MgAu5 (P-62m) | GGA-PBEsol | density of states within about 0.2 eV of the Fermi energy 0.278 states/eV per atom
Co2N (Pnnm), (100) surface, 6.3 Å film | HSE | density of states within about 0.2 eV of the Fermi energy 0.285 states/eV per atom
PdZrSb2, (100)-oriented slab, ca. 8 Å thick, in the ordered crystal's own setting, outermost Sb sites occupied by Sn | r²SCAN | density of states within about 0.2 eV of the Fermi energy 0.631 states/eV per atom
Mn2CoGa (F-43m), +0.8% biaxial strain in the (111) plane | MS-PBEl | density of states within about 0.2 eV of the Fermi energy 0.257 states/eV per atom | Fermi velocity averaged over the Fermi surface 6.526 10⁵ m/s | spin polarization ratio near the Fermi energy 88.22 % | maximum spin magnetic moment on a single atom 3.586 μB | total energy per atom referenced to zero strain 1.454 meV per atom | half-trace of the in-plane stress tensor (compression negative) 2.657 GPa
ScZr2Rh4Zn (R-3m), +3% biaxial strain in the (11-20) plane | GGA-PBEsol | density of states within about 0.2 eV of the Fermi energy 0.544 states/eV per atom | total energy per atom referenced to zero strain 15.47 meV per atom | half-trace of the in-plane stress tensor (compression negative) 5.036 GPa
Li3Ga (Fm-3m) | GGA-PBEsol | density of states within about 0.2 eV of the Fermi energy 0.393 states/eV per atom | Fermi velocity averaged over the Fermi surface 8.130 10⁵ m/s
TiMoCo6 (P-6m2) | DFT-LDA | density of states within about 0.2 eV of the Fermi energy 0.961 states/eV per atom
Heusler MnFe2Si, +1.5% axial strain in the [001] direction | r²SCAN | density of states within about 0.2 eV of the Fermi energy 0.776 states/eV per atom | Fermi velocity averaged over the Fermi surface 1.613 10⁵ m/s | spin polarization ratio near the Fermi energy 99.05 % | maximum spin magnetic moment on a single atom 2.799 μB | total energy per atom referenced to zero strain -1.423 meV per atom | axial stress under uniaxial loading (tensile positive) -0.659 GPa